{"formula": "Rb2AgGaF6", "sg": "#225", "xc": "DFT-r2SCAN", "conventional cell volume (40 atoms) [Å³]": 636.8, "volume per atom [Å³]": 15.92}
{"formula": "TiGaN2", "sg": "R3m", "xc": "DFT-HSE06", "unit cell volume (hexagonal axes) [Å³]": 280.1, "number of formula units Z": 6}
{"formula": "KMgRhCl6", "sg": "P312", "xc": "PET-OMAD-S (machine-learned potential)", "unit cell volume (Z = 1) [Å³]": 234.9}
{"formula": "InAl2TiO6", "sg": "R-3", "xc": "r2SCAN+U", "unit cell volume (hexagonal axes) [Å³]": 715.2, "number of atoms in the cell": 60, "volume per atom [Å³]": 11.92}
{"formula": "RbLi3TiO4", "sg": "#2", "xc": "DFT-r2SCAN", "volume of the conventional unit cell (18 atoms) [Å³]": 230.2}
{"formula": "CoNiIr4", "sg": "P4/mmm", "xc": "DFT-r2SCAN", "volume of the conventional unit cell (Z = 1) [Å³]": 78.74}
{"formula": "Ca2PtGe3", "sg": "P6/mmm", "xc": "DFT-r2SCAN", "unit cell volume (12 atoms) [Å³]": 262.0, "volume per atom [Å³]": 21.83}
{"formula": "Al5P4As", "sg": "#160", "xc": "DFT-PBE", "unit cell volume (hexagonal axes) [Å³]": 641.1, "number of formula units Z": 3, "volume per atom [Å³]": 21.37}
{"formula": "HgCdTe2", "sg": "#115", "xc": "PET-OMat-S+D3(BJ) (machine-learned potential)", "conventional cell volume [Å³]": 139.9, "number of formula units Z": 1}
{"formula": "Cu3Ni", "sg": "#221", "xc": "CHGNet 0.3.0 (machine-learned potential)", "cell volume V (Z = 1) [Å³]": 45.89}
{"formula": "chalcopyrite TlCuS2", "sg": "I-42d", "xc": "r2SCAN+rVV10", "volume of the conventional unit cell (16 atoms) [Å³]": 351.0}
{"formula": "SrBiNiTaO6", "sg": "#146", "xc": "DFT-HSE06", "unit-cell volume (hexagonal axes, Z = 3) [Å³]": 383.1}